Calculated properties

r²SCAN predicts that SrCuAu2 (R-3m) has a R(450 nm) of 48 %, a R(550 nm) of 53 %, a R(633 nm) of 65 % and a R(650 nm) of 67 %.
HSE predicts that trigonal CsF<sub>6</sub>NaTc (P-31c, No. 163) has a calculated energy band gap of 4.51 eV.
r²SCAN predicts that monoclinic tantalum dinitride (TaN<sub>2</sub>) (C2/m, No. 12) has a ρ of 8.45 g/cm3, a decomposition energy (negative if stable) of 86 meV per atom, an atomisation energy per atom of 6.89 eV atom⁻¹ and a density of states at the Fermi level of 0.14 per eV per atom.
r²SCAN gives tetragonal HfIr<sub>5</sub>Nb<sub>4</sub> (P4/mmm, No. 123) a mean imaginary part of the interband dielectric function from 800 to 2500 nm of 17.
HSE gives Rb2TlRuCl6 (I4/m) a calculated minimum direct energy gap of 2.11 eV.
r2SCAN + spin-orbit coupling predicts that ScHfNi10 (Pmmm) has a hardness parameter κ of 1.57, an upper limit of the energy product of 13 kJ/m³ and a spin magnetization of 0.26 T.
r2SCAN + spin-orbit coupling gives monoclinic Ba<sub>3</sub>Cd<sub>2</sub>Sb<sub>4</sub> (C2/m, No. 12) (remark: The undoped crystal's own electrons and holes change the coefficient by 10 μV/K or more up to 10²⁰ per cm³ at 300 K, up to 10²⁰ at 600 K and up to 10²¹ at 900 K, and the second set's often at heavier doping and lower temperature too. Those values, of which some even have their sign reversed, hang on the overlap, and on giving electrons and holes the same relaxation time. r2SCAN can close a real gap. HSE06 gives these bands no gap) an intrinsic carrier concentration n<sub>i</sub> at T = 300 K of 7.3e+19 per cm³, an intrinsic carrier concentration n<sub>i</sub> at T = 600 K of 1.2e+20 per cm³ and an intrinsic carrier concentration n<sub>i</sub> at T = 900 K of 1.8e+20 per cm³.
r²SCAN gives CaPd4P3 (P4/mmm) an ε<sub>2</sub>^inter(0.5 eV) of 39, an ε<sub>2</sub>^inter(0.75 eV) of 30, an ε<sub>2</sub>^inter(1 eV) of 21, an ε<sub>2</sub>^inter(1.25 eV) of 14, an ε<sub>2</sub>^inter(1.5 eV) of 12 and an ε<sub>2</sub>^inter(2 eV) of 8.3.
r2SCAN+rVV10 predicts that orthorhombic AuInS<sub>2</sub> (Ibam, No. 72) has a hole DOS effective mass of 0.62 mₑ, a valence-band effective DOS at 300 K of 1.2e+19 per cm³ and an energy spacing of the two uppermost valence bands of 1.15 eV.
r²SCAN predicts that kesterite Ag<sub>2</sub>Se<sub>4</sub>SiZn has a position of the strongest Raman peak of 221 cm^-1, a percent area of the most intense Raman band of 34, a Raman scattering efficiency of the most intense mode of 1900 ×10⁻⁹ per cm per sr, a Raman efficiency (total) of 5400 ×10⁻⁹ per cm per sr and a mean ε<sub>∞</sub> of 7.05.
r²SCAN gives InGeO3 (P-31m) an In root mean square displacement (1D RMSD) at 298 K of 0.075 Å, a Ge root mean square displacement (1D RMSD) at 298 K of 0.066 Å and an O root mean square displacement (1D RMSD) at 298 K of 0.084 Å.
HSE gives a magnesium-for-tin substitution in tetragonal rutile stannic oxide (remark: shallow levels aren't counted) a lowest stable charge state of -2 e.